First-principles data

1. MoAl$_5$ (No. 182), XPS Mo 3d5/2 signal: HSE06 hybrid DFT binding energy from the Fermi level 226.14 eV
2. Ta$_2$CN (No. 123), XPS N 1s signal, reference: TiN, in space group 225: r2SCAN meta-GGA binding energy from the Fermi level 398.30 eV, binding energy shift 1.13 eV, initial state part of the shift 1.11 eV, screening part of the shift 0.03 eV
3. Ti2GeSi (P21/m), Si 2p3/2 core level: HSE06 hybrid DFT binding energy from the Fermi level 98.99 eV
4. La$_2$Au$_2$Al (No. 12), XPS Al 2p signal, reference: aluminium, in space group 225: r2SCAN meta-GGA binding energy from the Fermi level 72.00 eV, binding energy shift -0.70 eV, initial state part of the shift -0.59 eV, screening part of the shift -0.11 eV
5. Ti$_6$Ni$_7$Al$_{16}$ (No. 225), XPS Al 2p signal, reference: aluminium, in space group 225: r2SCAN meta-GGA binding energy from the Fermi level 72.10 eV, binding energy shift -0.60 eV, initial state part of the shift -0.92 eV, screening part of the shift 0.32 eV
6. BaNiGe (No. 62), XPS Ge 3d signal, reference: germanium, in space group 227: r2SCAN meta-GGA binding energy from the Fermi level 28.01 eV, binding energy shift -1.35 eV, initial state part of the shift -0.93 eV, screening part of the shift -0.42 eV
7. TaW14Mo (Cmmm), W 4f core level, reference: tungsten, in space group 229: r2SCAN meta-GGA binding energy from the Fermi level 31.29 eV, binding energy shift -0.11 eV, initial state part of the shift -0.11 eV, screening part of the shift 0.00 eV